InPt₅As (space group P4/mmm)
functional: r²SCAN
lightness (L*): 84
CIELAB a*: -2
colour coordinate b*: 3
chroma (C*ab): 4

wurtzite-stannite copper cadmium germanium selenide, temp. 300 K
functional: r²SCAN
κ_lat: 3.5 W/m·K
isotopically pure κph: 3.5 W/m·K
κ_lat (grain size 100 nm): 1.6 W/m·K
phonon thermal diffusivity: 2.1 mm²/s
heat capacity at constant volume (Cv): 1.71 MJ/(m³ K)
heat-capacity-weighted phonon–phonon linewidth in per cent of frequency: 3.5

Sc₂MnSe₂S₂ (space group Cm)
functional: r²SCAN
K/G: 1.81
longitudinal speed of sound: 5.14 km/s
speed of sound (transverse waves): 2.90 km/s
average sound velocity: 3.22 km/s
θ_Debye: 345 K
minimum lattice thermal conductivity: 0.78 W/m·K

cesium dihydrogen phosphite (CsH₂PO₃) (space group P2₁/c)
functional: r²SCAN
O 2p orbital occupancy per atom: 5.1
mean energy of the filled oxygen 2p states measured from the valence band edge: -2.04 eV

NiCa₆N₅ (space group P6₃/mcm)
functional: r²SCAN
ΔHf: -0.8 eV/atom

ferroelectric orthorhombic hafnium oxide, zirconium-tantalum pair (Zr_Hf–Ta_Hf)
functional: PBE0
remark: some electrons of Ta_Hf–Zr_Hf(-4) may be the host's own; some electrons of Ta_Hf–Zr_Hf(-5) may be the host's own; Ta_Hf–Zr_Hf(-5) may not be converged
(-4/-5) charge transition level above the VBM: 6.05 eV

SnVHfS₆ (space group Cm), ultrathin sheet, 2-layer-thick film
functional: r2SCAN+rVV10
energy of cleavage: 0.3 J/m^2

InIrLa₃ (space group P2₁/m)
functional: r²SCAN
N(EF): 0.81 per eV per atom

PbSnPt₁₀ (space group Pmmm)
functional: HSE06
volume: 16 A^3/atom

Ca2CdPd2 (space group C2/m)
functional: r²SCAN
lattice constant a: 7.391 angstrom
cell length b: 8.600 angstrom
length of lattice vector c: 4.463 angstrom
density: 5.950 g/cm3
mean nearest-neighbour (NN) spacing: 2.841 angstrom
average distance d_avg from Cd to the 4 nearest atoms: 2.741 angstrom

ZnNi₂La₅ (space group I4/mcm)
functional: r²SCAN
volume: 27 A^3/atom

La₂Te (space group I4/mmm)
functional: r2SCAN+rVV10
interband imaginary permittivity ε″ at 3 eV: 4.9
interband imaginary permittivity ε″ at 5 eV: 10

C₇H₆Cl₃NO (space group P2₁2₁2₁)
functional: r2SCAN+rVV10
principal component of the electric field gradient at the oxygen site: -16.6 ×10²¹ V/m²
ηQ(O): 0.10
O quadrupolar coupling magnitude: 10.3 MHz
position of the highest-frequency peak in the oxygen NQR spectrum: 3.08 MHz
principal component of the electric field gradient at the nitrogen site: -5.05 ×10²¹ V/m²
ηQ(N): 0.25

silver thioarsenate (Ag₃AsS₄) (space group I4̄2m)
functional: HSE06
calculated lowest direct bandgap: 1.631 eV

KCm₂NbO₆ (space group C2/m)
functional: HSE06
calculated band-gap energy: 4.2 eV

ZrCdK₂O₄ (space group I4̄)
functional: MACE-MPA-0 (machine-learned potential)
remark: doubtful: it relaxed to a cell whose proportions differ from the given one's by over 8%
elastic stiffness constant C44: 18.34 GPa
Poisson's ratio (Voigt–Reuss–Hill average): 0.344
longitudinal sound speed in the polycrystalline material: 3.164 km/s
transverse elastic wave velocity in the polycrystal: 1.543 km/s
Debye temperature ΘD from the average sound velocity: 190.3 K